* NaYGeO4 (Pnma), (010) surface, ending in half a plane of Na over O, from the bulk band edges: DFT-HSE06 conduction band minimum below the vacuum level 1.71 eV
* SrAgSeF (P4/nmm), (101) surface, ending in Sr over AgF, from the bulk band edges: DFT-HSE06 conduction band minimum below the vacuum level 1.70 eV